Calculations on BiGaRuO6 (space group P4_2nm) (for T = 600 K) with DFT (r2SCAN) yield a frequency at 50% cumulative lattice thermal conductivity for 100 nm grains of 83 1/cm and a frequency at 90% cumulative lattice thermal conductivity for 100 nm grains of 225 1/cm.
Calculations on La4Ag2AuIn (space group R-3m) with DFT (r2SCAN) yield a bulk modulus K of 58 GPa.
With MACE-MPA-0 (machine-learned potential), we obtain for Ca2Ir4InGe3 (space group P-4m2) (-2.4% uniaxial strain along [001]) a volume per atom of 19 Å³/atom.
With hybrid DFT (HSE06), we obtain for neodymium metaphosphate (space group C222_1) an electronic contribution to the dielectric constant of 2.58, a refractive index of 1.61, a birefringence Δn of 0.052, a normal-incidence reflectivity from ε∞ of 0.054 and an electronic contribution to the polarizability of 14.5 Å³ per formula unit.
With r²SCAN+U and HSE06, we obtain for CaCrSi4O10 (space group P4/ncc) a highest polar longitudinal optical phonon frequency of 1288 1/cm.
With DFT (r2SCAN), we obtain for La3AgIn2 (space group P4/mmm) a rigidity modulus of 22.0 GPa, an E-modulus of 57.6 GPa, a Poisson's ratio ν of 0.31, a volumetric mass density of 6.99 g/cm^3, a bulk modulus under hydrostatic loading of 50.3 GPa and a universal anisotropy index A^U of 1.2.
Calculations on C7H5CuN5O3 (space group P-1) with r²SCAN+rVV10 yield an E_form of -0.2 eV/atom.
Calculations on Ba2ZnIn3 (space group Cm) with DFT (r2SCAN) yield a Re(ε) at 633 nm of 2.6 and an absorptive part ε2 of the complex permittivity for 633 nm light of 24.
Calculations on calcium indium sulfide (space group Pnma) with r²SCAN+rVV10 yield a calculated Eg of 2.4 eV. In experiments on CaIn2S4 (Fd-3m), the optical gap is 2.03 eV (powder, direct, hydrothermal microspheres, UV-Vis DRS Tauc plot).
With r²SCAN+U, we obtain for Mg3MnO4 (space group R-3m) a volume per atom of 10 Å³/atom.
With DFT (r2SCAN), we obtain for CaCO3 (space group Cc) a calculated smallest direct gap of 5.88 eV.
With DFT (r2SCAN), we obtain for a dilute Al solute in Cu3AsSe4 (space group I-42m) (remark: it replaces As; with a chemical potential of -0.28 eV for the replaced atom) a solution energy relative to the elemental solute of -2.76 eV.
With DFT (r2SCAN), we obtain for delafossite AuAlO2 (space group R-3m) an Au 5d orbital occupancy per atom of 9.6, a barycentre of the filled part of the Au 5d band referenced to the valence band edge Ev of -3.71 eV, an Al 3p orbital occupancy per atom of 0.7, a barycentre of the filled part of the Al 3p band referenced to the valence band edge Ev of -6.25 eV, an O 2p orbital occupancy per atom of 5.1 and a barycentre of the filled part of the O 2p band referenced to the valence band edge Ev of -5.37 eV.
Calculations on Ca4ZrNb3N8 (space group R-3m) with DFT (r2SCAN) yield a rigidity modulus of 146 GPa, an E-modulus of 352 GPa, a Poisson's ratio ν of 0.20, a volumetric mass density of 5.39 g/cm^3, a bulk modulus under hydrostatic loading of 197 GPa and a universal anisotropy index A^U of 0.06.
Calculations on IrH7F12 (space group C2/m) with r²SCAN+rVV10 shifted to the HSE06 gap yield a calculated absorption edge offset above Eg of 1.07 eV, an E_onset (direct absorption, α = 10/μm) of 5.14 eV, an α at 589 nm (direct transitions only) of 0.14 per μm and a theoretical maximum power conversion efficiency of a 0.5 μm thick solar cell from direct absorption of 1.4 %.
With DD-RSH-CAM, we obtain for substitutional K on the Ba site (K_Ba) in cubic double perovskite barium magnesium tungstate (remark: further charges may be stable) a charge-state transition level (0/-) referenced to the VBM of 1.63 eV and a charge-state transition level (0/-) under the CBM of 3.90 eV.